DFT results

DFT (r2SCAN) predicts that GaTeI in Pnnm has a mean electron mass of 0.44 electron masses. DFT (r2SCAN) gives CuAg3Br4 in Pm-3m (remark: doubtful: the cell and its end members may not have kept one structure) an energy of mixing from AgBr and CuBr in the Fm-3m structure of 30.87 meV/atom. r²SCAN+D4 predicts that HgTeF6 in R3, rhombohedral has an energy of formation of -1.93 eV per atom. DFT (r2SCAN) gives BeMoO4 in F-43m a density of 2.38 g/cm³ and a cohesive energy of 5.82 eV/atom. DFT-PBEsol gives Nb2TaCN2 in P-6m2, hexagonal an elastic constant C33 of 817.6 GPa, an elastic constant C44 of 178.1 GPa, a Drude plasma energy (mean over directions) of 3.980 eV, a Drude plasma energy (in the basal plane) of 4.700 eV, a resistivity times mean free path, ρλ (mean over directions) of 13.71 10⁻¹⁶ Ω m² and a resistivity times mean free path, ρλ (in the basal plane) of 10.16 10⁻¹⁶ Ω m². DFT (r2SCAN) gives AlNi6MnH in F-43m, cubic a net moment of 0.66 μB per atom. HSE06@PBE gives Li2HfWO6 in R3 a computed smallest direct gap of 4.942 eV. DFT (LDA) predicts that ZnMg2O3 in P-3m1, trigonal (+1% uniaxial strain along [0001]) has a computed smallest direct gap of 2.879 eV.